We ran WC on Ti2Nb3N5 (P-6m2, No. 187) and found that its net magnetic moment μ is 0.0 Bohr magnetons per atom.
We ran r2SCAN+U on CsMnHP3O10 (C2, No. 5) and found that its net magnetic moment μ is 0.0 Bohr magnetons per atom.
When V6O13 (C2/m, No. 12) is calculated with RPBE (remark: it relaxed far from the starting structure), the net magnetic moment μ is 0.2 Bohr magnetons per atom.
When Fe2Pd3Pt2Ni (Amm2, No. 38) (-4.5% uniaxial strain along [010]) is calculated with SOGGA, the net magnetic moment μ is 0.9 Bohr magnetons per atom.
When ZnCrF6 (R-3, No. 148) (+2.4% uniaxial strain along [0001], other dimensions held) is calculated with HISS, the net magnetic moment μ is 0.2 Bohr magnetons per atom.
We ran r2SCAN+rVV10 on C14H24CuN2O10S4 (P-1, No. 2) and found that its net magnetic moment μ is 0.0 Bohr magnetons per atom.
We ran PBEsol on Fe2MnPd (Fm-3m, No. 225) (remark: doubtful) and found that its net magnetic moment μ is 2.0 Bohr magnetons per atom.
We ran r2SCAN on Y8PdAg2 (C2/m, No. 12) and found that its net magnetic moment μ is 0.1 Bohr magnetons per atom.
We ran HSE06 on SiC (Pm-3n) and found that its net magnetic moment μ is 0.0 Bohr magnetons per atom.
When SrVF5 (P2_1/c, No. 14) is calculated with r2SCAN+U, the net magnetic moment μ is 0.0 Bohr magnetons per atom.
When CsRbCuF4 (Cmcm) is calculated with r2SCAN, the net magnetic moment μ is 0.0 Bohr magnetons per atom.
When cubic Gd2Ge2O7 is calculated with r2SCAN, the net magnetic moment μ is 0.0 Bohr magnetons per atom.
When CdTeI (C2/m) is calculated with r2SCAN+rVV10, the net magnetic moment μ is 0.0 Bohr magnetons per atom.
We ran r2SCAN on C14 Laves phase TiFe2 and found that its net magnetic moment μ is 1.1 Bohr magnetons per atom.
When La2YMn4Sn4 (Immm, No. 71) (at 2 GPa) is calculated with HSE06 (remark: not the ground state), the net magnetic moment μ is 1.6 Bohr magnetons per atom.
We ran r2SCAN on Pd2Zn (Pnma, No. 62) and found that its net magnetic moment μ is 0.0 Bohr magnetons per atom.